Computed values

compound	space group	system	theory	remark	result
Ti5RuRh4	P4/mmm, tetragonal	-	r²SCAN	-	interband ε2 at 0.5 eV 56; interband ε2 at 0.75 eV 29; interband ε2 at 1 eV 19; interband ε2 at 1.25 eV 18; interband ε2 at 1.5 eV 17; interband ε2 at 2 eV 16
layered antiperovskite Li7O2Br3	-	temp. 300 K	r²SCAN	-	lattice thermal conductivity κL in the a direction 2.8 W/m-K; κL along b 2.8 W/m-K; lattice thermal conductivity κl in the c direction 1.4 W/m-K
MgCd2Zn3Te6	P3m1, trigonal	-	evGW0@PBEsol	-	calculated lowest direct band-gap energy E_dir 1.910 eV
Ru2NiCu5	P3m1, trigonal	-	HSE	-	density of states within about 0.2 eV of the Fermi energy 0.510 states/eV per atom
Pt3B2	R-3c	-	r²SCAN	-	average interband contribution to Im(ε) in the 800–2500 nm range 18
SrBi2ZrO6	R3, rhombohedral	pressurized to 4 GPa	GGA-PBEsol	-	lowest optical-branch frequency at the BZ center (negative for an imaginary mode) 92.32 1/cm; average ε∞ 5.854; direction-averaged n(0) 2.419; signed birefringence (nε − nω) -0.102
CdI2-type silicon(IV) sulfide	-	vanadium replacing Si, substitution level 1/9	vdW-DF-cx	doubtful: it includes the strain energy of another functional's geometry	energy of substitution -0.25 eV
Rb4MgCdPb2	C2/m, monoclinic	-	r²SCAN	-	formation energy relative to the convex hull 0.0 meV/atom; atomisation energy per atom 1.67 eV atom⁻¹; mass per unit volume 4.26 g/cm^3; energy of formation including the spin-orbit interaction -0.264 eV atom⁻¹
Mn4Fe2Ga3	C2/m	double counting: fixed, bands: pbesol, kelvin: 600	PBEsol+DMFT at 600 K with a fixed double counting, paramagnetic	-	DMFT-calculated electronic gap of the paramagnet 0.0 eV; largest long-lived local moment along one axis in paramagnetic DMFT 3.01 μB; maximum instantaneous local moment along a single axis (DMFT) 3.31 μB
Y3Mg3AgAu2(10-10) slab	P-62m, hexagonal	top layer a half-occupied layer of YMgAg, then Mg	r²SCAN	-	mean tensile surface stress (τ11 + τ22)/2 0.7 N/m
TlCrI4	C2/c	-	r²SCAN+U+rVV10	-	mean-field ordering temperature 68 K; paramagnetic Curie–Weiss temperature 68 K; magnon bandwidth 24 meV
CuBe2BS4	I-42m	-	r²SCAN	-	bulk modulus K 109 GPa